Simulation summary

| Crystal | Space group | System | Functional | Result |
|---|---|---|---|---|
| triclinic Ta7Nb2Pd | P-1, #2 | - | DFT-r2SCAN | σ_abs/V for a small spherical nanoparticle in water at λ = 400–700 nm 15 μm²/μm³; σ_abs/V for a small spherical nanoparticle in water at λ = 700–1350 nm 3.5 μm²/μm³ |
| tetragonal Li2SrCrO4 | I-42m, #121 | - | DFT-HSE06 | Voigt–Reuss–Hill shear modulus 42.90 GPa; Hill Young's modulus E_H 110.7 GPa; C11 180.8 GPa; C12 59.46 GPa; C13 56.40 GPa; C33 109.5 GPa |
| triclinic SrPdVO5 | P-1, #2 | 300 K | DFT-r2SCAN | intragrain lattice thermal conductivity along a for a grain size of 100 nm 2.6 W m⁻¹ K⁻¹; lattice thermal conductivity along the b axis within a single 100 nm grain 2.7 W m⁻¹ K⁻¹; intragrain lattice thermal conductivity along c for a grain size of 100 nm 4.2 W m⁻¹ K⁻¹ |
| rhombohedral CaBi2Se4 | R-3m, #166 | - | HSE06 with spin–orbit coupling | Seebeck coefficient S_a of the undoped material at 300 K -417 μV/K; Seebeck coefficient S_a of the undoped material at 600 K -243 μV/K; Seebeck coefficient S_a of the undoped material at 900 K -181 μV/K; Seebeck coefficient along c at zero doping and T = 300 K -148 μV/K; Seebeck coefficient along c at zero doping and T = 600 K -158 μV/K |
| trigonal TaNb2RuN4 | P3m1, #156 | - | PET-MAD-S 1.6 (machine-learned potential) | lowest q = 0 optical phonon frequency ν_opt (minus sign if imaginary) -157.9 cm⁻¹ |
| HfZrMoCu | F-43m | - | DFT-r2SCAN | per-atom electron population of the occupied Cu(3d) states 9.6; DOS-weighted average of E − E_F over occupied Cu 3d states -3.50 eV |
| BaY2Ge3O10 | P21/m | at 300 K | DFT-r2SCAN | wavenumber below which modes carry 50% of the heat in a polycrystal with 100 nm grains 59 cm⁻¹; wavenumber below which modes carry 90% of the heat in a polycrystal with 100 nm grains 231 cm⁻¹ |
| Ta5VFe4 | P4/mmm | - | DFT-r2SCAN | imaginary dielectric function ε_2 (interband only) at 0.5 eV 84; imaginary dielectric function ε_2 (interband only) at 0.75 eV 52; imaginary dielectric function ε_2 (interband only) at 1 eV 40; imaginary dielectric function ε_2 (interband only) at 1.25 eV 33; imaginary dielectric function ε_2 (interband only) at 1.5 eV 28; imaginary dielectric function ε_2 (interband only) at 2 eV 25 |
| monoclinic Sc2OSe2 | C2/m, #12 | holes in the valence band | r2SCAN with spin–orbit coupling | absolute Seebeck coefficient S(T = 300 K) at doping level N = 1e+18 cm⁻³ 458 μV/K; absolute Seebeck coefficient S(T = 300 K) at doping level N = 1e+19 cm⁻³ 266 μV/K; absolute Seebeck coefficient S(T = 300 K) at doping level N = 1e+20 cm⁻³ 115 μV/K; absolute Seebeck coefficient S(T = 300 K) at doping level N = 1e+21 cm⁻³ 56 μV/K |
| rhombohedral NiRu2PtAl4 | R-3m, #166 | - | DFT-r2SCAN | interband ε_2 averaged over 800–2500 nm 26 |
| monoclinic SbBrO2F6 | P2/c, #13 | - | r2SCAN+rVV10 | phonon free energy F_ph(50 K) 57 meV per atom; phonon free energy F_ph(100 K) 53 meV per atom; phonon free energy F_ph(200 K) 38 meV per atom; phonon free energy F_ph(298 K) 13 meV per atom; phonon free energy F_ph(600 K) -99 meV per atom; phonon free energy F_ph(1000 K) -303 meV per atom |
| monoclinic K2Y2TeS6 | C2/m, #12 | - | r2SCAN+rVV10 | mean net atomic charge of K from Bader analysis 0.82 e; mean net atomic charge of Y from Bader analysis 2.02 e; mean net atomic charge of Te from Bader analysis 1.32 e; mean net atomic charge of S from Bader analysis -1.17 e |